Simulation summary

- ordered BeZn0.5Hg0.5S2 (#111), under biaxial strain of -0.5% in the (001) plane: DFT-PBEsol strain energy per atom 0.288 meV per atom, mean in-plane stress (negative in compression) -0.521 GPa
- C10H14O4Pt (#2), under biaxial strain of -0.5% in the (001) plane: r²SCAN+rVV10 strain energy per atom 0.024 meV per atom, mean in-plane stress (negative in compression) -0.131 GPa
- ordered Mg0.5Zn0.5O (#141), under biaxial strain of -0.75% in the (001) plane: DFT-r2SCAN strain energy per atom 1.020 meV per atom, mean in-plane stress (negative in compression) -2.234 GPa
- YDS (Y2Si2O7) (#11), shear strain of +4.5% between the [001] and [010] directions: PET-OMat-S (machine-learned potential) strain energy per atom 6.222 meV per atom, shear component of the stress tensor 3.330 GPa
- zincblende aluminium phosphide, shear strain of +3% between the [110] and [001] directions: TM strain energy per atom 3.507 meV per atom, shear component of the stress tensor 1.852 GPa
- ordered SrScIn0.75Ga0.25 (#107), uniaxial [110] strain of -2%: PET-OMat-S (machine-learned potential) strain energy per atom 2.423 meV per atom, uniaxial stress (tension positive) -1.145 GPa
- MgZn2O3 (#119), ε_biax = -2.25% in the (110) plane, all other strains zero: rigid-ion Morse (force field) strain energy per atom 11.54 meV per atom, mean in-plane stress (negative in compression) -7.350 GPa
- cubic antiperovskite Ba3SnO, under uniaxial strain of +3% in the [001] direction, other dimensions fixed: DFT-r2SCAN strain energy per atom 5.454 meV per atom, uniaxial stress (tension positive) 1.950 GPa
- Ag3AuHg2O8 (#2), uniaxial [100] strain of +1%: SevenNet-0 (machine-learned potential) strain energy per atom 0.358 meV per atom, uniaxial stress (tension positive) 0.838 GPa
- AGS (AgGaS2) (#156), uniaxial [11-20] strain of -1.5%: DFT (LDA) strain energy per atom 1.114 meV per atom, uniaxial stress (tension positive) -1.353 GPa
- SrPbH2O2ClBr (#156), uniaxial [11-20] strain of +1.6%: CHGNet 0.3.0 (machine-learned potential) strain energy per atom 0.362 meV per atom, uniaxial stress (tension positive) 0.364 GPa
- ordered LaPtSi0.5Ge1.5 (#38), uniaxial [001] strain of -1.5%: PET-OMat-S (machine-learned potential) strain energy per atom 1.354 meV per atom, uniaxial stress (tension positive) -1.367 GPa
- RhPd8 (#139), under biaxial strain of +2.25% in the (001) plane: PET-OMAD-S (machine-learned potential) strain energy per atom 5.382 meV per atom, mean in-plane stress (negative in compression) 2.569 GPa
- Na2LiCa6N3Se3 (C2/m), +3% biaxial strain in the (100) plane, other dimensions held: PET-MAD-S 1.6+D3(BJ) (machine-learned potential) strain energy per atom 15.92 meV per atom, mean in-plane stress (negative in compression) 4.084 GPa
- Pb5S2Se3 (I4/mmm), +1.5% biaxial strain in the (001) plane: DFT-r2SCAN strain energy per atom 5.345 meV per atom, mean in-plane stress (negative in compression) 1.931 GPa
- C3H3BrN2O3 (#11), under biaxial strain of +0.5% in the (001) plane: rVV10 strain energy per atom 0.042 meV per atom, mean in-plane stress (negative in compression) 0.093 GPa